Calculated properties

At the r2SCAN+rVV10 level, an A15 W (111)/Pt (111) stack shows a work of separation (WoS) of 6.01 J m⁻², a shortest interatomic distance across the interface of 2.55 Å and a V_CPD of -1.44 eV.

At the DFT-r2SCAN level, Mn5Si3 (space group P63/mcm) (+0.5% biaxial strain in the (0001) plane) shows a calculated electronic band gap of 0.00 eV. In experiments on unstrained Mn5Si3 (P63/mcm), the band gap is 0 eV (metallic, no gap).

At the DFT-r2SCAN level, Nb6LuCsCl18 (space group P-31c, no. 163) shows a mn* parallel to the (001) plane of 33 m_0 and an effective mass of electrons along the crystallographic c axis of 3.7 m_0.

At the r2SCAN for the defects, against the other code's G0W0 band edges level, AlGaAc2O6 (space group Fm-3m, no. 225) shows a p-type Fermi-level pinning energy relative to the G₀W₀ valence band maximum of 1.55 eV and an E_CBM(G0W0) − EF at the n-type doping limit of 1.35 eV.

At the DFT-PBEsol level, Sb4Ta2O11 (space group P-1, no. 2) (biaxial ε∥ = -1.5%, (001) plane) shows an atomic volume of 13.9 Å3/atom.

According to optB88-vdW, AgCaSeCl (space group R-3m, no. 166) (biaxial ε∥ = -1.5%, (0001) plane) has an atomic volume of 24.1 Å3/atom.

According to r2SCAN+SOC, conduction electrons in CaS2O7 (space group P-1, no. 2) has a Seebeck coefficient S at T = 600 K and doping concentration 1e+18 cm⁻³ of -533 μV K⁻¹, a Seebeck coefficient S at T = 600 K and doping concentration 1e+19 cm⁻³ of -336 μV K⁻¹ and a Seebeck coefficient S at T = 600 K and doping concentration 1e+20 cm⁻³ of -155 μV K⁻¹.

According to DFT-r2SCAN, Ag2ZnSc (space group P4mm, no. 99) has an ab-plane ρ × λ of 11.87 10⁻¹⁶ Ω m² and an out-of-plane (c-axis) ρλ product of 11.86 10⁻¹⁶ Ω m².

At the r2SCAN with HSE06 band edges level, a H interstitial defect in ordered ZnSe0.5S0.5 (space group P-4m2, no. 115) shows a trap level Et − Ev (-/+) of 1.80 eV and a trap depth Ec − Et (-/+) of 0.96 eV.

At the DFT-r2SCAN level, TiRbF5 (space group Imma, no. 74) shows a ΔE(VB1–VB2) of 0.19 eV.

According to LDA (VWN), CrTi2 (space group I4/mmm, no. 139) (biaxial ε∥ = -3%, (001) plane) has a mean density of states in a window of roughly ±0.2 eV centred on EF of 1.759 states/eV per atom and a ⟨vF⟩ of 2.348 10⁵ m/s.

At the DFT-r2SCAN level, InPtHo (space group P-62m, no. 189) shows an atomic volume of 21.3 Å3/atom.